Calculated properties

## h-BN (P63/mmc), at 300 K
r2SCAN+rVV10 results
ω at 50% κph accumulation: 242 1/cm
ω at 90% κph accumulation: 704 1/cm

## C15 TaCo2 (Fd-3m), at 300 K
r2SCAN results
ω at 50% κph accumulation: 150 1/cm
ω at 90% κph accumulation: 227 1/cm

## SrTiN2 (P4/nmm), at 300 K
r2SCAN results
ω at 50% κph accumulation: 86 1/cm
ω at 90% κph accumulation: 422 1/cm

## Ba4CaF10 (I4/m), at 300 K
r2SCAN results
ω at 50% κph accumulation: 42 1/cm
ω at 90% κph accumulation: 100 1/cm

## monoclinic ZrO2 (P21/c, monoclinic), 300 K
r2SCAN results
ω at 50% κph accumulation: 98 1/cm
ω at 90% κph accumulation: 283 1/cm

## spinel CaY2S4, 600 K
r2SCAN+rVV10 results
ω at 50% κph accumulation: 42 1/cm
ω at 90% κph accumulation: 126 1/cm

## Ba2 Ir1 Mg1 O6 (Fm-3m, cubic), 300 K
r2SCAN results
ω at 50% κph accumulation: 71 1/cm
ω at 90% κph accumulation: 163 1/cm

## Ba1 In1 O4 Y1 (P21/c, monoclinic), 300 K
r2SCAN results
ω at 50% κph accumulation: 42 1/cm
ω at 90% κph accumulation: 135 1/cm

## Cr1 N2 (P-6m2, hexagonal), 300 K
r2SCAN results
ω at 50% κph accumulation: 210 1/cm
ω at 90% κph accumulation: 374 1/cm

## Pd3 Sb4 Zr3 (I-43d, cubic), 300 K
r2SCAN results
ω at 50% κph accumulation: 37 1/cm
ω at 90% κph accumulation: 117 1/cm

## Ag1 Se2 Y1 (P212121, orthorhombic), 300 K
r2SCAN results
ω at 50% κph accumulation: 22 1/cm
ω at 90% κph accumulation: 122 1/cm

## B2 Ba2 Cu1 O6 (C2/m, monoclinic), 300 K
r2SCAN results
ω at 50% κph accumulation: 57 1/cm
ω at 90% κph accumulation: 198 1/cm

## Bi1 O8 V2 Y1 (I-4m2, tetragonal), 600 K
r2SCAN results
ω at 50% κph accumulation: 55 1/cm
ω at 90% κph accumulation: 312 1/cm

## Bi2 Mg1 Te4 (R-3m, rhombohedral), 300 K
r2SCAN+rVV10 results
ω at 50% κph accumulation: 32 1/cm
ω at 90% κph accumulation: 76 1/cm

## Mn2Te3O8 (C2/c), at 300 K
r2SCAN+U results
ω at 50% κph accumulation: 38 1/cm
ω at 90% κph accumulation: 200 1/cm

## B2 Li3 O6 Y1 (P21/c, monoclinic), 300 K
r2SCAN results
ω at 50% κph accumulation: 65 1/cm
ω at 90% κph accumulation: 167 1/cm